Simulation summary

- amorphous Hf0.58Cu0.42: r2SCAN (remark: a learned potential made the glass) vibrational entropy at 300 K 4.91 k_B per atom, zero-point energy per atom 23.5 meV per atom
- 1T-vanadium(IV) selenide (VSe2) (P-3m1), +3% shear strain between [1-100] and [11-20]: PBEsol+DMFT γ 12.120 mJ/(mol K²)
- BaNi2Si2 (Cmcm): r2SCAN entropy of lattice vibrations at 50 K 17.0 J/(mol K), entropy of lattice vibrations at 100 K 50.0 J/(mol K), entropy of lattice vibrations at 200 K 108.0 J/(mol K), entropy of lattice vibrations at 298 K 150.5 J/(mol K), entropy of lattice vibrations at 600 K 232.5 J/(mol K), entropy of lattice vibrations at 1000 K 295.0 J/(mol K)
- In3Mg3Zr2 (Pmmm): r2SCAN hull distance 0.0 meV per atom, cohesive energy of the solid 3.30 eV/atom, D(E_F) 0.34 per eV per atom, bare Sommerfeld coefficient 6.48 mJ/(mol K²), crystal density 5.82 g/cm³